DFT results

Fe(110) on MoN(10−10) (δ-MoN structure) by r2SCAN+rVV10 => reversible work per unit area to separate the interface into two free surfaces 3.57 J m⁻², W_adh (upper limit 2 × metal surface energy) 3.57 J m⁻², contact angle θ 75 degrees, interfacial separation 1.64 Å
Sc3Cu2Ga3 [Cmcm] by r2SCAN meta-GGA => electronic density of states at the Fermi level N(EF) 0.46 per eV per atom
RhGe2 [C2/m] by r2SCAN meta-GGA => shear modulus 70.7 GPa, E 182 GPa, Poisson's ratio σ 0.28, volumetric mass density 8.48 g/cc, hydrostatic bulk modulus 138 GPa, universal anisotropy index A^U 0.68
CoInCr4Se8 [F-43m] by HSE06 hybrid DFT => computed VBM–CBM gap 0.00 eV
Ti2VSi2 [P4/mbm], keeping the Hf2VSi2 lattice by SCAN+rVV10 => D(E) averaged from about 0.2 eV below to about 0.2 eV above EF 0.553 states/eV per atom
ZnNiF6 [R-3], for T = 300 K by r2SCAN+U => wavenumber below which modes carry 50% of the heat in a polycrystal with 100 nm grains 73 cm-1, wavenumber below which modes carry 90% of the heat in a polycrystal with 100 nm grains 151 cm-1
Nb2W2CN2 [C2], C2 order by HSE06 hybrid DFT => computed VBM–CBM gap 0.00 eV
Ti3InN [Pm-3m], under uniaxial strain of +4.5% in the [001] direction, other dimensions fixed by DFT (PBEsol) => lowest ω_opt(Γ) (< 0 if imaginary) 160.6 cm-1
K2InSi4O10(OH) [P21/m] by HSE06 hybrid DFT => computed direct gap Eg^dir 6.05 eV, computed E_gap with SO coupling 6.00 eV
Ti5MoCo4 [P4/mmm], (110) biaxial strain, ε = -1.5% by r2SCAN meta-GGA => lowest ω_opt(Γ) (< 0 if imaginary) 58.90 cm-1
ZnSnBi2(101) [I-42d], half a layer of Zn termination above Bi by r2SCAN+rVV10 => workfunction 3.99 eV
Fe2Pd7 [Fmmm] by r2SCAN meta-GGA => site-resolved magnetic moment (Fe) 3.54 μ_B
C24H32CuN4O6 [P-1] by r2SCAN+rVV10 => number of 2p electrons per carbon atom in filled states 2.8, band center ε_2p − E_VBM of occupied C states -5.04 eV, number of 2p electrons per oxygen atom in filled states 4.8, band center ε_2p − E_VBM of occupied O states -3.98 eV
O1-NiO2 [P-3m1], for T = 300 K by r2SCAN+U+rVV10 => κL along a 410 W/(m·K), lattice thermal conductivity along the b axis 410 W/(m·K), lattice thermal conductivity κl in the c direction 5.6 W/(m·K)
BiSnSbO6 [P-31c], Nb replacing Sn by r2SCAN with HSE06 band edges => 0–0 transition energy for hole capture starting from charge state 0 2.47 eV, relaxation energy for hole capture in charge state 0 0.82 eV, average phonon energy ⟨ħω⟩ for hole trapping at a defect of charge 0 67 meV, lower bound to the Huang-Rhys S factor for hole capture at a centre in charge state 0 12.3, free-to-bound emission peak (radiative hole capture, initial q = 0) 1.64 eV
Nb3VRu4 [P4/mmm] by r2SCAN meta-GGA => electronic density of states at the Fermi level N(EF) 0.87 per eV per atom
Zr2RuGe2 [C2/m] by r2SCAN meta-GGA => color coordinate L* 76, color coordinate a* 0.00, b* value 2, C* (CIELAB color) 2
Rb2CdCr2O8·2H2O [P-1] by r2SCAN meta-GGA => electron band mass 5.40 m0
P42/mcm AgTaF6(001) on Ia-3 Sc2O3(100) by r2SCAN+rVV10 => work per unit area to separate the interface into two free surfaces 1.75 J m⁻², minimum distance across the interface d_min 1.87 Å, interface dipole (ID) 1.27 eV
AuSb(PO4)2 [C2/m] by HSE06 hybrid DFT => computed VBM–CBM gap 2.88 eV
Zr10Cu4InGa [Cmmm] by DFT (PBEsol) => D(E) averaged from about 0.4 eV below to about 0.4 eV above EF 0.857 states/eV per atom
CaTiSiO5 [C2/c], at 300 K by r2SCAN meta-GGA => κL along a 3.6 W/(m·K), lattice thermal conductivity along the b axis 2.7 W/(m·K), lattice thermal conductivity κl in the c direction 3.5 W/(m·K); vs measured: CaTiSiO5 (sphene): thermal conductivity = 2.33 W/(m K) (298 K); CaTiSiO5 (titanite, P21/c): thermal conductivity = 2.3 W/(m K) (298 K, average of literature measurements, mostly 20-35 C)
TiTaMnNi [F-43m], under biaxial strain of +1% in the (001) plane, other dimensions fixed by PET-MAD-S 1.6 (machine-learned potential) (remark: without LO-TO splitting) => highest-frequency Γ mode without LO–TO splitting 248 cm-1
Ga4AlN2P3 [R3m] by HSE06 hybrid DFT => formation energy from the elements -0.33 eV/atom